hexagonal Ho2Fe6BC3 [P-6m2] by DFT (PBEsol) -> cell volume V 120.1 Å³, number of formula units Z 1, volume per atom 10.01 Å³
rhombohedral Cd5Se4Te [R3m] by DFT (PBEsol) -> cell volume V (hexagonal axes) 878.3 Å³, number of atoms in the cell 30